DFT results

Ba3Ag3In (Cmcm) by anisotropic Eliashberg theory in r2SCAN => anisotropic Migdal–Eliashberg critical temperature T_c (r²SCAN, SOC-corrected where applicable) 0.4 K
V4CAs3 (P6_3/mmc), spin-orbit: if heavy by anisotropic Eliashberg theory in r2SCAN => anisotropic Migdal–Eliashberg critical temperature T_c (r²SCAN, SOC-corrected where applicable) 0.1 K